Computed values

MACE-MPA-0 (machine-learned potential) run on ZnMgO2 [C2/m] finished: unit cell volume = 237.8 Å³, number of formula units Z = 6
r2SCAN meta-GGA run on AlIrY [P-62m] finished: unit cell volume (9 atoms) = 171.7 Å³
BEEF-vdW run on Zr6AlGa2C3 [C2/m] finished: unit cell volume = 411.8 Å³, number of atoms in the cell = 24
vdW-DF3-opt1 run on Zn2ScLa [Fm-3m] finished: unit cell volume = 349.7 Å³, number of formula units Z = 4
DFT (PBEsol) run on Ga4MgCdO8 [F-43m] finished: unit cell volume (56 atoms) = 613.5 Å³
HSE06 hybrid DFT run on TiC (titanium(IV) carbide) [P-6m2] finished: unit cell volume = 21.19 Å³, number of formula units Z = 1
r2SCAN meta-GGA run on PbRh2Th2 [C2/c] finished: unit cell volume = 468.2 Å³, number of atoms in the cell = 20
r2SCAN+U run on K2PuTa2O7 [I4/mmm] finished: unit cell volume = 345.1 Å³, number of atoms in the cell = 24
MACE-MPA-0 (machine-learned potential) run on Mo6RuNi [Pm-3] finished: unit cell volume (Z = 1) = 118.4 Å³
PET-OMat-S (machine-learned potential) run on TiPbLi2Se4 [Pmm2] finished: unit cell volume = 185.3 Å³, number of formula units Z = 1, volume per atom = 23.17 Å³
DFT (PBE) run on Zr2SrBaO6 [Fm-3m] finished: unit cell volume = 595.4 Å³, number of formula units Z = 4, volume per atom = 14.89 Å³
HSE12s run on monoclinic scandium sesquioxide finished: unit cell volume (Z = 6) = 327.9 Å³, volume per atom = 10.93 Å³
PET-OMat-S (machine-learned potential) run on ZnAg3 [Pm-3m] finished: unit cell volume (Z = 1) = 68.19 Å³
r2SCAN meta-GGA run on AuBr (aurous bromide) [Fm-3m] (remark: doubtful) finished: unit cell volume = 189.8 Å³, number of atoms in the cell = 8
r2SCAN meta-GGA run on Ga5CuTi4 [P4/m] finished: unit cell volume (10 atoms) = 150.7 Å³
vdW-DF-C09 run on CaLaZn [I4mm] finished: unit cell volume (Z = 2) = 171.1 Å³